First-principles data

rev-vdW-DF2 gives ZrTiNi4Te6 in No. 6 a unit-cell volume of 275.7 Å³ and a number of formula units Z of 1.

r2SCAN predicts that MgPt2Ga in No. 139 has a cell volume (8 atoms) of 119.5 Å³ and a volume per atom of 14.93 Å³.

PET-OMat-S (machine-learned potential) predicts that rock-salt PbTe in Fm-3m has a volume of the conventional unit cell (Z = 4) of 283.9 Å³.

rVV10 gives V4Se5S3 in Cm a cell volume of 480.2 Å³, a number of formula units Z of 2 and a volume per atom of 20.01 Å³.